First-principles data

formula  space group  functional  result
Rh2Sc6Y  C2/c  PBE  density ρ 4.57 g cm⁻³; E_compound − E_competing phases 13 meV atom⁻¹; cohesive energy of the solid 4.95 eV atom⁻¹; electronic density of states at the Fermi level N(EF) 1.27 per eV per atom
CrMnO4  I-4  r2SCAN+U  density ρ 2.12 g cm⁻³
delafossite CuNdO2  -  r2SCAN  density ρ 5.78 g cm⁻³; E_compound − E_competing phases 38 meV atom⁻¹
BiLiCs2F6  Fm-3m  r2SCAN  density ρ 5.60 g cm⁻³; E_compound − E_competing phases 32 meV atom⁻¹; cohesive energy of the solid 3.89 eV atom⁻¹